With PET-MAD-S 1.6 (machine-learned potential), we obtain for Fr2Se3(110) surface (space group Cmc2_1) (13.0 Å thick film) a surface energy of 0.21 J/m².
With DFT (r2SCAN), we obtain for the (210) surface of NiAsSe (space group P213) (ending in half a plane of Ni over AsSe) a surface energy of 0.70 J/m².
Calculations on Hf3Se2(001) surface (space group I4/mmm) with rev-vdW-DF2 yield a surface energy of 0.25 J/m².
With DFT (r2SCAN), we obtain for Zr6O(2-1-12) surface (space group P-31m) a surface energy of 1.89 J/m².
Calculations on PbFCl-type NdSeF(111) surface (outermost layer Nd, subsurface Se) with DFT (r2SCAN) yield a surface energy of 0.69 J/m².
With DFT (r2SCAN), we obtain for Zr6N(2-1-11) surface (space group P-31m) a surface energy of 1.77 J/m².
Calculations on YAs3S6(10-10) surface (space group R-3) with r²SCAN+rVV10 (remark: perhaps lowered by a distortion) yield a surface energy of 0.16 J/m².
With EAM (force field), we obtain for the (010) surface of Ta3W2Mo3 (space group Immm) (6.7 Å film) a surface energy of 2.24 J/m².
With DFT (r2SCAN), we obtain for the (001) surface of SrZrO3 (space group Pnma) a surface energy of 1.25 J/m².
With r²SCAN+U, we obtain for the (110) surface of olivine FePO4 (space group Pnma) (ending in O over O, P, half a plane of O, Fe, half a plane of O, O, O and P) a surface energy of 1.01 J/m².
Calculations on ZrHf2C2(010) surface (space group C2/m) with DFT (r2SCAN) yield a surface energy of 2.73 J/m².
Calculations on Mn3C2(01-12) surface (space group R-3c) (outermost layer Mn, subsurface C) with DFT (r2SCAN) yield a surface energy of 1.75 J/m².
Calculations on SnRhMg3(170) surface (space group Cmcm) with DFT (PBEsol) yield a surface energy of 1.05 J/m².
Calculations on the (10-10) surface of MgZn2O3 (space group P-3m1) (10.4 Å film) with AM05 (remark: doubtful: it includes the strain energy of another functional's geometry) yield a surface energy of 2.75 J/m².
Calculations on ordered ZnSe0.6Te0.4(11-20) surface (space group R3m) (6.2 Å thick film) with r²SCAN+SOC (remark: doubtful: it includes the strain energy of another functional's geometry) yield a surface energy of 0.36 J/m².
Calculations on ordered In0.8Al0.2As(100) surface (space group I-4) (14.2 Å thick film) with MACE-MPA-0+D3(BJ) (machine-learned potential) yield a surface energy of 0.90 J/m².
With DFT (r2SCAN), we obtain for Pt2FeTi(102) surface (space group I4/mmm) a surface energy of 2.37 J/m².
Calculations on NbTaO5(001) surface (space group I4_1md) with DFT (r2SCAN) (remark: may be polar) yield a surface energy of 0.86 J/m².
Calculations on HfOSe(110) surface (space group P2_13) with r²SCAN+rVV10 yield a surface energy of 1.00 J/m².
With MACE-MPA-0 (machine-learned potential), we obtain for the (11-20) surface of SrTiO3 (space group R-3) (10.7 Å film) a surface energy of 0.54 J/m².
With EAM (force field), we obtain for the (101) surface of FeNi2 (space group I41/amd) (10.3 Å film) a surface energy of 1.97 J/m².
Calculations on C18S2F10(011) surface (space group P-1) with r²SCAN+D4 yield a surface energy of 0.12 J/m².
With r²SCAN+rVV10, we obtain for Hf3TeS5(10-12) surface (space group P31m) a surface energy of 0.55 J/m².
Calculations on CuHf2Si4(170) surface (space group Cmcm) with DFT (PBEsol) yield a surface energy of 1.94 J/m².
Calculations on OsV(100) surface (space group Pm-3m) (outermost layer a half-occupied layer of V, subsurface Os) with DFT (r2SCAN) yield a surface energy of 3.39 J/m².
With r²SCAN+D4, we obtain for diphosphorus tetrabromide(1-10) surface (space group P-1) a surface energy of 0.10 J/m².
With DFT (r2SCAN), we obtain for sillenite ZrBi12O20(110) surface a surface energy of 0.55 J/m².
Calculations on the (331) surface of ZrNiPb (space group F-43m) (no spin) with DFT (r2SCAN) (remark: may be polar) yield a surface energy of 1.87 J/m².
With DFT (r2SCAN), we obtain for the (112) surface of AgZnInTe3 (space group Cm) a surface energy of 0.30 J/m².
With DFT (r2SCAN), we obtain for Re2Ti(103) surface (space group I4/mmm) a surface energy of 3.18 J/m².
Calculations on the (112) surface of Th2Se3 (space group P-4m2) with DFT (r2SCAN) yield a surface energy of 0.75 J/m².
Calculations on ordered Ba1.5Sr0.5CaMoO6(211) surface (space group P-4m2) with DFT (r2SCAN) yield a surface energy of 1.06 J/m².